- CGe13Si2 [P3m1]: PBEsol unit-cell volume (16 atoms) 338.9 Å³
- ZnSnAs2 [Ama2]: PET-OMAD-S (machine-learned potential) unit-cell volume 800.9 Å³, number of atoms in the cell 32
- Ge8SSe3Te4 [C2/m]: optB88-vdW unit-cell volume 821.3 Å³, number of formula units Z 2
- KCaI3 [Cmcm]: PBE unit-cell volume (Z = 4) 839.4 Å³
- WPdGe [P4/nmm]: PET-OMAD-S (machine-learned potential) unit-cell volume 94.29 Å³, number of atoms in the cell 6
- CSn2 [Imma]: LDA unit-cell volume (Z = 4) 237.1 Å³
- 3C-SiC [F-43m]: LDA unit-cell volume 81.48 Å³, number of formula units Z 4, volume per atom 10.18 Å³
- Hg4Be3Se2Te5 [R3m]: r2SCAN unit-cell volume (hexagonal axes) 1181 Å³, number of atoms in the cell 42
- ThCr2Si2-type LaCo2Si2 [I4/mmm]: r2SCAN+rVV10 unit-cell volume 158.7 Å³, number of atoms in the cell 10
- BaHgPF [P4/nmm]: r2SCAN unit-cell volume 180.0 Å³, number of formula units Z 2, volume per atom 22.50 Å³
- Na3Ir3SeS5 [Cm]: PBEsol unit-cell volume (24 atoms) 431.6 Å³
- In2Ta3S6 [P-62m]: r2SCAN unit-cell volume 231.6 Å³, number of atoms in the cell 11
- MgAg2Au2 [C2/m]: r2SCAN unit-cell volume (Z = 2) 173.6 Å³
- Zn6STe5 [Cm]: PBE unit-cell volume 663.4 Å³, number of atoms in the cell 24, volume per atom 27.64 Å³
- Pb3TiO5 [P2_1]: r2SCAN+rVV10 unit-cell volume (18 atoms) 310.1 Å³, volume per atom 17.23 Å³
- Ge7Si4C3 [R3m]: PBEsol unit-cell volume (hexagonal axes, Z = 3) 715.9 Å³, volume per atom 17.04 Å³
- Ca2LaRh [Cmcm]: r2SCAN unit-cell volume (Z = 4) 510.2 Å³
- SrZn2Bi2 [P-3m1]: PET-MAD-S 1.6 (machine-learned potential) unit-cell volume (5 atoms) 147.0 Å³
- MgBi4O8 [P-1]: MACE-MPA-0 (machine-learned potential) unit-cell volume (13 atoms) 206.3 Å³, volume per atom 15.87 Å³
- Zn2In2S5 [R3m]: rVV10 unit-cell volume (hexagonal axes, 27 atoms) 617.8 Å³, volume per atom 22.88 Å³
- BiFe2AlO6 [P4/mmm]: SevenNet-l3i5 (machine-learned potential) unit-cell volume 117.7 Å³, number of atoms in the cell 10
- Er5Pt3 [P63/mcm]: r2SCAN unit-cell volume 364.0 Å³, number of atoms in the cell 16
- Mg3FeO4 [Pm-3m]: PBEsol (remark: not the ground state) unit-cell volume (8 atoms) 75.40 Å³
- MgCd3O4 [Pm]: MACE-MPA-0+D3(BJ) (machine-learned potential) unit-cell volume (16 atoms) 245.0 Å³